Calculated properties

DFT (r2SCAN) gives Na2LiAlAs2 (Cmce) a volume of 20.5 Å³/atom.

In the lab, Tb (P63/mmc) shows a bulk modulus of 40.7 GPa. DFT (r2SCAN) predicts that Tb (R-3m) has a bulk modulus K of 39 GPa.

DFT (r2SCAN) predicts that Pt5AlSi (P4/mmm) has a 400–700 nm absorption cross section per volume of a sphere in water in the small-particle limit of 11 μm²/μm³ and a 700–1350 nm absorption cross section per volume of a sphere in water in the small-particle limit of 3.4 μm²/μm³.

r2SCAN+rVV10 with HSE06 band edges gives the Sr₂Sn (001) [Pnma]/TiO₂ (100) [P4₂/mnm] heterojunction an E_v(Sr₂Sn) - E_v(TiO₂) of 3.09 eV and an E_c(Sr₂Sn) - E_c(TiO₂) of 0.241 eV.